With r²SCAN, we obtain for LaPdHg in P-62m a reflectance trough wavelength of 460 nm and a dip reflectivity R$_{dip}$ of 38 %.
Calculations on AlCMg in R$\bar{3}$m with r²SCAN+rVV10 yield a reflectance trough wavelength of 460 nm and a dip reflectivity R$_{dip}$ of 21 %.
Calculations on HfInIrPd in F$\bar{4}$3m with r²SCAN yield a reflectance trough wavelength of 610 nm and a dip reflectivity R$_{dip}$ of 35 %.
Calculations on GeMgPt in F$\bar{4}$3m with r²SCAN yield a reflectance trough wavelength of 400 nm and a dip reflectivity R$_{dip}$ of 21 %.
Calculations on N$_{6}$TaY$_{3}$Zr$_{2}$ in C2/m with r²SCAN yield a reflectance trough wavelength of 450 nm and a dip reflectivity R$_{dip}$ of 8 %.
Calculations on La$_{4}$S$_{3}$Te$_{2}$ in Cmce with r²SCAN+rVV10 yield a reflectance trough wavelength of 690 nm and a dip reflectivity R$_{dip}$ of 18 %.
Calculations on Au$_{6}$InSr$_{12}$ in Im$\bar{3}$ with r²SCAN yield a reflectance trough wavelength of 430 nm and a dip reflectivity R$_{dip}$ of 35 %.
With r²SCAN+rVV10, we obtain for K3Ag2Br7 in I4/mmm a reflectance trough wavelength of 430 nm and a dip reflectivity R$_{dip}$ of 1 %.
Calculations on AuGeMg$_{4}$ in P4/mmm with r²SCAN yield a reflectance trough wavelength of 560 nm and a dip reflectivity R$_{dip}$ of 37 %.
With r²SCAN, we obtain for ordered Ba$_{0.2}$Ca$_{0.8}$Zn in P4/mmm a reflectance trough wavelength of 610 nm and a dip reflectivity R$_{dip}$ of 54 %.
Calculations on As$_{2}$PS$_{3}$Y$_{6}$ in C2/m with r²SCAN yield a reflectance trough wavelength of 660 nm and a dip reflectivity R$_{dip}$ of 3 %.
Calculations on CuRhScY in F$\bar{4}$3m with r²SCAN yield a reflectance trough wavelength of 420 nm and a dip reflectivity R$_{dip}$ of 34 %.